According to DFT-LDA, rutile NbO2 (space group P4_2/mnm) has a cell volume V of 68.55 Å³ and a number of atoms in the cell of 6.
At the r²SCAN+rVV10 level, ZnCo2Mn2S5 (space group P3m1) shows a cell volume V (Z = 1) of 193.6 Å³.
According to r²SCAN+U, NiGe(BO3)2 (space group R-3) has a cell volume V (hexagonal axes) of 257.4 Å³, a number of formula units Z of 3 and a volume per atom of 8.580 Å³.
At the DFT (PBEsol) level, rock-salt VC (space group Fm-3m) shows a cell volume V of 69.74 Å³ and a number of formula units Z of 4.
At the DFT (PBEsol) level, Ba2CaMoO6 (space group I4/m) shows a cell volume V (20 atoms) of 291.1 Å³.
According to r2SCAN meta-GGA, Ca4P2HBr (space group R-3m) has a cell volume V (hexagonal axes, Z = 3) of 589.5 Å³.
According to r2SCAN meta-GGA, InSb (space group I4_1/amd) has a cell volume V of 218.0 Å³ and a number of formula units Z of 4.
At the PET-MAD-S 1.6 (machine-learned potential) level, In2Ga3AlP6 (space group P3m1) shows a cell volume V (Z = 1) of 264.8 Å³ and a volume per atom of 22.07 Å³.
According to r2SCAN meta-GGA, CsRaF3 (space group R3c) has a cell volume V (hexagonal axes, 30 atoms) of 794.4 Å³.
According to optB86b-vdW, rhombohedral Sb2Te3 (space group R-3m) has a cell volume V (hexagonal axes) of 489.3 Å³ and a number of formula units Z of 3.
At the r²SCAN+rVV10 level, La3Lu (space group Pm-3m) shows a cell volume V (Z = 1) of 136.7 Å³.
At the vdW-DF-cx level, Si2CGe (space group P-6m2) shows a cell volume V (Z = 1) of 81.28 Å³.
At the r²SCAN+rVV10 level, Bi4MgS7 (space group Cm) shows a cell volume V of 589.4 Å³, a number of formula units Z of 2 and a volume per atom of 24.56 Å³.
At the r2SCAN meta-GGA level, fluorite HfO2 shows a cell volume V of 128.8 Å³ and a number of atoms in the cell of 12.
According to r2SCAN meta-GGA, Sc11Rh4Al9 (space group Cmmm) has a cell volume V (Z = 2) of 896.6 Å³.
According to r²SCANh, CsMgZn3Bi3 (space group Pmm2) has a cell volume V (Z = 1) of 245.2 Å³.